DFT results

Task: estimate the DFT-r2SCAN result for Cd3InGa2Sb3S3 [Cm, no. 8].
Answer: average distance from Ga to its 4 nearest neighbors 2.542 Å and average distance from In to its 4 nearest neighbors 2.712 Å